Simulation summary

We ran r²SCAN+rVV10 on indium(101) on a B-terminated rhenium diboride-structured rhenium diboride (0001) substrate and found that its work of separation is 1.23 J/m^2, its metal–substrate work of adhesion Wa (not exceeding 2σ_metal) is 1.03 J/m^2, its wetting angle θ is 0 ° and its interfacial distance is 2.43 Å.
When CuAlSSe [I212121] is calculated with GGA-PBEsol, the average volume per atom is 19.6 Å³ per atom.
When NaBa4B3N6 [Im-3m, no. 229] is calculated with SG4, the formation energy per atom is -0.97 eV/atom.
We ran r²SCAN on Ca6GaSi2 [Immm] and found that its ⟨q_Bader⟩(Ca) is 1.23 e, its ⟨q_Bader⟩(Ga) is -2.49 e and its ⟨q_Bader⟩(Si) is -2.14 e.